Computed values

Within r2SCAN+rVV10, AgSH (space group Aem2, orthorhombic) is found to have a constant-volume specific heat capacity at 298 K of 0.402 J/(g K).
Tb2CrN4 (space group P21/m) was studied in r2SCAN shifted to the HSE06 gap (remark: 4f levels left out), where its computed absorption onset relative to the band gap equals 0.52 eV, its threshold energy for direct absorption of 10 per micrometer equals 3.06 eV, its 589 nm absorption coefficient due to k-conserving transitions equals 0.00 per μm and its ideal solar cell efficiency η (thickness L = 0.5 μm, direct absorption) equals 8.4 %.
Within r2SCAN, Al₂Fe₆C (space group Fm3̄m, cubic) is found to have a net spin moment of 0.0 μB per atom.
Within r2SCAN, Li3Nb7O19 (space group P63/m) is found to have an E_hull of 85 meV per atom, a cohesive energy of 6.34 eV/atom and a ρ of 4.81 g/cm³.
Within r2SCAN, Ni₆CoW (space group Fmmm, orthorhombic) is found to have an absolute value of the spin moment μS at the Co site (SOC included) of 1.80 Bohr magnetons.
MoSi2-type ZnTi₂ (space group I4/mmm, tetragonal) was studied in HISS, where its atomic volume equals 16 A^3/atom.
N-type carriers in CdCu₂GeTe₂S₂ (space group C2, monoclinic) was studied in HSE06 + SOC, where its maximum PF/τ at 300 K equals 4.0 ×10¹⁰ W/(m K² s), its maximum PF/τ at 600 K equals 13 ×10¹⁰ W/(m K² s) and its maximum PF/τ at 900 K equals 22 ×10¹⁰ W/(m K² s).
Within r2SCAN, Ga₃Co (space group P4₂/mnm, tetragonal) is found to have a real relative permittivity (n² − k²) at 633 nm of 17 and an absorptive part ε2 of the complex permittivity for 633 nm light of 16.